DFT results

* CsYSSe in R3m, #160: GGA-PBEsol wavenumber of the lowest-lying optical phonon at the Brillouin zone centre (negative if imaginary) 59.77 cm-1, lattice thermal conductivity (κxx + κyy + κzz)/3 at 300 K 2.773 W/(m K), lattice thermal conductivity perpendicular to the c axis at 300 K 3.243 W/(m K), lattice thermal conductivity κL along c at 300 K 1.834 W/(m K), directionally averaged lattice thermal conductivity at 300 K without isotope scattering 2.791 W/(m K)
* CsClF6 in R-3m, #166, under uniaxial strain of +2% in the [11-20] direction: GGA-PBEsol wavenumber of the lowest-lying optical phonon at the Brillouin zone centre (negative if imaginary) 31.20 cm-1, mean clamped-ion dielectric constant 2.317, direction-averaged n(0) 1.522
* YRhAuCu in Pmmm: MACE-MPA-0 (machine-learned potential) wavenumber of the lowest-lying optical phonon at the Brillouin zone centre (negative if imaginary) 88.93 cm-1
* NaCuS in P63/mmc, #194: PET-OMAD-S (machine-learned potential) wavenumber of the lowest-lying optical phonon at the Brillouin zone centre (negative if imaginary) 60.30 cm-1, lattice thermal conductivity (κxx + κyy + κzz)/3 at 300 K 2.958 W/(m K), lattice thermal conductivity perpendicular to the c axis at 300 K 3.848 W/(m K), lattice thermal conductivity κL along c at 300 K 1.176 W/(m K), directionally averaged lattice thermal conductivity at 300 K without isotope scattering 2.993 W/(m K)